Calculated properties

Within r2SCAN+rVV10, Ta2NbTe6 (No. 12) is found to have a unit cell volume (Z = 2) of 481.7 Å³.
Zr3Ga2 (No. 127) was studied in DFT (PBEsol), where its unit cell volume equals 193.6 Å³, its number of formula units Z equals 2 and its volume per atom equals 19.36 Å³.
CsPbVSe4 (No. 2) was studied in r2SCAN+rVV10, where its unit cell volume (Z = 2) equals 453.2 Å³ and its volume per atom equals 32.37 Å³.
CaYPdAg (No. 216) was studied in OFR2, where its unit cell volume equals 352.3 Å³, its number of formula units Z equals 4 and its volume per atom equals 22.02 Å³.
RuRhPtNi (Pmmm) was studied in DFT (PBE), where its unit cell volume (Z = 1) equals 54.89 Å³ and its volume per atom equals 13.72 Å³.
Within PET-MAD-S 1.6 (machine-learned potential), Cs4AuCuAs2 (C2/m) is found to have a unit cell volume (Z = 2) of 576.1 Å³.
Within DFT (r2SCAN), NiCo2O4 (Imma) is found to have a unit cell volume (28 atoms) of 258.2 Å³.
Pb2Si (No. 44) was studied in DFT (r2SCAN), where its unit cell volume equals 402.6 Å³ and its number of formula units Z equals 4.
Mg3Sc2Si3O12 (No. 122) was studied in DFT (r2SCAN), where its unit cell volume equals 854.4 Å³ and its number of atoms in the cell equals 80.
Within DFT (r2SCAN), SrRh2As2 (I4/mmm) is found to have a unit cell volume of 199.2 Å³ and a number of atoms in the cell of 10.
NbCu2 (No. 139) was studied in DFT (PBEsol), where its unit cell volume equals 80.71 Å³ and its number of atoms in the cell equals 6.
Within PBE+D3, Cu2CdSnO4 (No. 12) is found to have a unit cell volume of 232.1 Å³ and a number of formula units Z of 2.